chalcopyrite cadmium silicon arsenide (I-42d) | DFT (r2SCAN) | net magnetic moment: 0.00 μB/formula unit